DFT results

r²SCAN+U gives orthoferrite EuFeO₃ an energy above the convex hull of 0.0 meV/atom and a D_calc of 7.31 g cm⁻³. Experimentally, it has a density of 7.338 g/cm³ (single crystal, X-ray density, X-ray diffraction).
r²SCAN+rVV10 gives Tl₂NpI₂Cl₄ (space group C2/m) an energy above the convex hull of 63 meV/atom, an E_coh per atom of 3.48 eV/atom, a D_calc of 5.73 g cm⁻³ and a formation energy with SOC of -1.482 eV/atom.